Calculated properties

SmInTe2 (R-3m, No. 166)
functional: PET-OMat-S (machine-learned potential)
remark: without LO-TO splitting
highest-frequency Γ mode without LO–TO splitting: 138 cm-1